Q: What does r²SCAN give for Sr₄CuRh₂O₉ in C2?
A: The ΔE_hull is 0.0 meV per atom, the cohesive energy E_c is 5.02 eV per atom, the Fermi-level density of states is 0.27 per eV per atom, the Sommerfeld parameter γ from the bare DOS at E_F is 10.2 mJ/(mol K²) and the ρ_calc is 5.86 g cm⁻³.

Task: estimate the r²SCAN result for CrPt2Si3 in Pmc21.
Answer: ΔE_hull 25 meV per atom, cohesive energy E_c 5.32 eV per atom, Fermi-level density of states 0.12 per eV per atom, Sommerfeld parameter γ from the bare DOS at E_F 1.68 mJ/(mol K²), ρ_calc 10.48 g cm⁻³ and formation energy per atom including spin-orbit coupling -0.498 eV per atom

Q: What does r²SCAN give for ScMn₃Rh₄ in Im3̄m?
A: The ΔE_hull is 0.0 meV per atom, the cohesive energy E_c is 5.05 eV per atom, the Fermi-level density of states is 0.66 per eV per atom, the Sommerfeld parameter γ from the bare DOS at E_F is 12.48 mJ/(mol K²) and the ρ_calc is 8.90 g cm⁻³.

Task: estimate the PBEsol+DMFT result for Y₂CoNi₄Si₃ in P4̄m2.
Answer: γ_el 43.45 mJ/(mol K²)

Task: estimate the r²SCAN result for Ba3Au2 in R-3c.
Answer: ΔE_hull 8 meV per atom, cohesive energy E_c 3.24 eV per atom, Fermi-level density of states 0.64 per eV per atom, Sommerfeld parameter γ from the bare DOS at E_F 7.55 mJ/(mol K²), ρ_calc 6.05 g cm⁻³ and formation energy per atom including spin-orbit coupling -0.640 eV per atom

Task: estimate the r²SCAN result for DyPdTl in P6̄2m (remark: 4f levels left out).
Answer: ΔE_hull 0.0 meV per atom, Fermi-level density of states 0.76 per eV per atom, Sommerfeld parameter γ from the bare DOS at E_F 5.34 mJ/(mol K²), ρ_calc 11.95 g cm⁻³ and formation energy per atom including spin-orbit coupling -0.761 eV per atom

Task: estimate the PBEsol, harmonic result for beta-MnO₂.
Answer: ratio of upper to lower edge frequency of the lowest phonon band gap (PBEsol, 1 if no gap) 1, ZPE (PBEsol) 78.8 meV per atom and harmonic lattice entropy at 298 K from PBEsol phonons 41.4 J/(mol K)
Experimentally, it has a standard entropy of 53.05 J/(mol K) (pyrolusite, 298 K).

Q: What does r²SCAN give for TaRhZn in P6₃/mmc?
A: The ΔE_hull is 89 meV per atom, the cohesive energy E_c is 5.35 eV per atom, the Fermi-level density of states is 0.63 per eV per atom, the Sommerfeld parameter γ from the bare DOS at E_F is 4.44 mJ/(mol K²), the ρ_calc is 13.06 g cm⁻³ and the formation energy per atom including spin-orbit coupling is -0.395 eV per atom.